Simulation summary

Formula & Symmetry & Method & Result \\
\hline
K2Zr(NH2)6 & R-3c & r2SCAN + spin-orbit coupling & spin splitting of the valence band 0.00 meV; valence-band spin-splitting strength αv 0.00 eV Å; CB spin splitting 0.00 meV; linear spin-splitting coefficient of the conduction band 0.00 eV Å \\
IrGaSr₂O₆ & P2₁/c & r2SCAN shifted to the HSE06 gap & computed optical absorption onset relative to Eg 0.13 eV; direct-transition absorption onset at α = 10 × 10⁴ cm⁻¹ 1.58 eV; optical absorption coefficient for vertical transitions at a wavelength of 589 nm 30 per μm; photovoltaic efficiency limit of a 0.5 μm film from direct optical transitions 27.6 % \\
Co₃YP₂ & Pmmn & DFT-r2SCAN & 44 component of the elastic stiffness tensor in Voigt notation 101 GPa; 55 component of the elastic stiffness tensor in Voigt notation 115 GPa; 66 component of the elastic stiffness tensor in Voigt notation 128 GPa \\
Zn₅Mg₃S₅Se₃ & P3m1 & DFT-HSE06 & computed largest gap near EF 2.650 eV; computed highest occupied to lowest unoccupied eigenvalue gap 2.650 eV \\